| crystal | symmetry | theory | result |
|---|---|---|---|
| Pd6Ag5Zn | P2/m, monoclinic | r2SCAN meta-GGA | unit-cell volume 376.1 Å³; number of formula units Z 2 |
| CaYCuAg | F-43m | HSE06 hybrid DFT | cell volume V (16 atoms) 374.1 Å³ |
| EuScIr4 | F-43m | r2SCAN meta-GGA | unit cell volume (24 atoms) 420.0 Å³ |
| BaCu2O2 | I41/amd | r2SCAN+rVV10 | unit cell volume 323.8 Å³; number of formula units Z 4 |
| TeSe2O6 | P21/c | r2SCAN+rVV10 | cell volume V 285.5 Å³; number of formula units Z 2; volume per atom 15.86 Å³ |
| Y4LuP5 | I4/m | OFR2 | volume of the conventional unit cell (Z = 2) 439.5 Å³ |
| Co3NiCu2 | Amm2, orthorhombic | EAM (force field) | cell volume 135.6 Å³; number of atoms in the cell 12 |
| Rb2Ba3Mo3Re2O20 | I4_1/a, tetragonal | r2SCAN meta-GGA | volume of the unit cell (120 atoms) 2080 Å³; volume per atom 17.33 Å³ |